According to PET-OMat-S (machine-learned potential), MgHgO2 (space group P3m1) has a cell volume V of 60.13 Å³ and a number of atoms in the cell of 4.

At the DFT-PBE level, ordered Sn0.5Ge0.5Se (space group R-3m) shows a conventional cell volume (hexagonal axes, 12 atoms) of 301.0 Å³ and a volume per atom of 25.08 Å³.

At the DFT-PBEsol level, Cu2ZnSnSe4 (space group I-42m) shows a volume of the unit cell (16 atoms) of 362.3 Å³.

According to DFT-r2SCAN, YCoSi (space group P4/nmm) has a unit cell volume (Z = 2) of 104.0 Å³.

At the HSE06+D3(BJ) level, C6H5BrN2 (space group P-1) (remark: doubtful: the cell isn't fully relaxed) shows a unit-cell volume (Z = 2) of 343.9 Å³ and a volume per atom of 12.28 Å³.

According to MACE-MPA-0 (machine-learned potential), MnFe2PtNi8 (space group Pmmm) has a volume of the unit cell (Z = 1) of 140.5 Å³ and a volume per atom of 11.70 Å³.

According to r2SCAN+rVV10, MnSeSN3Cl2 (space group P-1) has a unit-cell volume of 297.1 Å³, a number of formula units Z of 2 and a volume per atom of 18.57 Å³.

At the DFT-r2SCAN level, Li2BaSiTe4 (space group I-42m) shows a conventional cell volume of 510.6 Å³, a number of formula units Z of 2 and a volume per atom of 31.91 Å³.